Calculated properties

Sr2Rh4ZnGa3 (space group P-4m2, no. 115) by r2SCAN -> imaginary part of the interband dielectric function at 3 eV 9.9, imaginary part of the interband dielectric function at 5 eV 4.2